Q: What does r2SCAN give for SrRhZn (space group P4/nmm)?
A: The resistivity–mean free path product along the worst axis is 30.2 ×10⁻¹⁶ Ω m².

Q: What does r2SCAN give for CaLaMg2Ni (space group P4/mmm, tetragonal)?
A: The average Ca Bader charge is 1.08 e, the average La Bader charge is 0.74 e, the average Mg Bader charge is 0.68 e and the average Ni Bader charge is -3.18 e.

Q: What does r2SCAN give for La2BeGa2O7 (space group P-42_1m, tetragonal)?
A: The Vzz(La) is -20.5 ×10²¹ V/m², the quadrupole asymmetry parameter for lanthanum is 0.01, the magnitude of the La quadrupole coupling constant is 102 MHz, the highest NQR transition frequency for La is 21.9 MHz, the Vzz(Be) is -0.02 ×10²¹ V/m² and the quadrupole asymmetry parameter for beryllium is 0.00.

Task: estimate the LDA result for LuScTi2O7 (space group C2, monoclinic).
Answer: calculated Eg 3.66 eV

Q: What does r2SCAN, of the electrons alone, at long wavelengths give for calcium ferrite-type CaAl2O4 (space group Pnma)?
A: The birefringence magnitude is 0.013 and the refractive index is 1.826.
Experimentally, CaAl2O4 (P21/c) has a size of the birefringence of 0.02 (single crystal, at 589 nm) and a refractive index of 1.643 (at 589 nm, single value).

Task: estimate the r2SCAN result for Ti2Fe5AlB2 (space group P4/mbm).
Answer: magnetization 0.50 T and spin polarisation at the Fermi level -63 %

Q: What does r2SCAN+rVV10 give for SrAgTeI (space group R-3m, rhombohedral)?
A: The Vzz(Ag) is -0.32 ×10²¹ V/m², the quadrupole asymmetry parameter for silver is 0.00, the Vzz(Sr) is 0.48 ×10²¹ V/m², the quadrupole asymmetry parameter for strontium is 0.00, the magnitude of the Sr quadrupole coupling constant is 3.52 MHz and the highest NQR transition frequency for Sr is 0.587 MHz.

Task: estimate the r2SCAN+rVV10 result for Cmcm ZrSi2(010) on P6/mmm YSi2(10-11).
Answer: W_sep 2.42 J/m^2, minimum interfacial distance 2.37 Å and contact potential difference (CPD) 0.21 eV

Task: estimate the r2SCAN+rVV10 result for the Nb (110)/baddeleyite-type ZrO2 (−111) interface.
Answer: interface spacing 1.48 Å

Task: estimate the r2SCAN result for the (100) surface of Ti4CN3 (space group Pm-3m).
Answer: surface energy σ 1.52 J/m^2

Task: estimate the HSE06 result for In3AlGaPAs4 (space group C2, monoclinic) (under biaxial strain of -4.5% in the (100) plane).
Answer: calculated Eg (direct) 1.213 eV and E_strain 37.73 meV/atom

Q: What does HSE06 give for substitutional Gd on the Cd site (GdCd) in CdGeAsP (space group I2_12_12_1, orthorhombic) (remark: 4f levels left out)?
A: The (+1/0) level relative to the valence band maximum is 1.05 eV and the (+1/0) level's depth below the conduction band minimum is 0.00 eV.

Q: What does r2SCAN+rVV10 give for orthorhombic NaMgF3 (010) deposited on orthorhombic NaAlF4 (010)?
A: The W_sep is 0.613 J/m^2, the minimum interfacial distance is 2.14 Å and the interface dipole (ID) is 1.34 eV.

Task: estimate the r2SCAN result for CsPd(SO4)2 (space group C2/m, monoclinic).
Answer: shortest S–O bond length 1.45 Å, shortest Pd–O bond length 2.03 Å and shortest Cs–O bond length 3.17 Å

Task: estimate the r2SCAN result for ullmannite-type BiIrSe.
Answer: ΔHf -0.32 eV atom⁻¹

Task: estimate the r2SCAN result for MgHfRh2Ga2 (space group P-3m1, trigonal).
Answer: interband imaginary permittivity ε″ at 3 eV 12 and interband imaginary permittivity ε″ at 5 eV 7.3

Q: What does r2SCAN shifted to the HSE06 gap give for CaAg2RuF8 (space group P2/m, monoclinic)?
A: The calculated offset of the absorption onset above the band gap is 0.02 eV, the absorption threshold for vertical transitions at α = 10 μm⁻¹ is 2.20 eV, the direct contribution to the absorption coefficient at 589 nm is 0.00 per μm and the η_max of an ideal 0.5 μm thick solar cell (direct transitions only) is 19.3 %.

Task: estimate the r2SCAN shifted to the HSE06 gap result for NaIr(SO4)2 (space group C2/m, monoclinic).
Answer: refractive index at 589 nm for light polarized at 32° to a 1.76, n (E ∥ b, λ = 589 nm) 1.79 and refractive index at 589 nm at 30° to the c axis 1.79

Q: What does HSE06 + SOC give for conduction electrons in Sr2ZnS3 (space group Pnma, orthorhombic)?
A: The maximum S²σ/τ at 900 K for abs(S) ≥ 100 μV/K is 19 ×10¹⁰ W/(m K² s).

Q: What does PET-OMat-S (machine-learned potential) give for Pt5Ge (space group C2/m)?
A: The lowest zone-center optical phonon frequency (negative if imaginary) is 49.91 cm⁻¹.

Task: estimate the r2SCAN+rVV10 result for Tl3Er2SbS6 (space group C2/m, monoclinic).
Answer: splitting of the top two valence bands 0.54 eV

Task: estimate the r2SCAN result for L12 NbZn3.
Answer: average Nb Bader charge 0.84 e and average Zn Bader charge -0.28 e

Task: estimate the HSE03 result for a neutral B interstitial in Sr3Mg2In9 (space group C2/m) (28-atom cell).
Answer: near-Fermi-level density of states (DOS, window half-width ≈ 0.4 eV) 0.317 states/eV per atom

Q: What does r2SCAN give for La6Co2Zn (space group Immm, orthorhombic)?
A: The DOS at EF is 0.83 per eV per atom.